In7P4As2Sb in Cm, neutral In vacancy (site 6 of 7), 42-atom cell, from the pure elements by SevenNet-l3i5 (machine-learned potential) → formation energy 2.75 eV
tetragonal Ti4Pt4GeSi3 in #121, neutral Pt(Ti) defect (site 2 of 2), 24-atom host supercell, chemical potentials taken from the elemental phases by r2SCAN+D3(BJ) → formation energy 4.51 eV
KGa3 in I-4m2, neutral K vacancy, site 2a at 0 0 0, K-rich by r²SCAN → formation energy 0.87 eV
tetragonal KNaGdTaO5 in #129, neutral V(Na) defect, Na-rich by r²SCAN → formation energy 4.13 eV
WMoS2Te2 in Pm, neutral W vacancy (site 1 of 2), 24-atom cell, from the pure elements by HSE (remark: doubtful: it includes the strain energy of another functional's geometry) → formation energy 4.05 eV
Rh4Ni in I4/mmm, neutral Rh vacancy (next to 4 Ni and 8 Rh), 25-atom cell, Rh-rich by r2SCAN+rVV10 → formation energy 1.89 eV
cubic CaFe3Ti4O12 in #204, neutral V(Ti) defect, Ti-rich by r2SCAN+U → formation energy 7.74 eV
monoclinic ordered Ga0.75Al0.25N in #6, neutral V(N) defect, N-rich by r²SCAN → formation energy 4.38 eV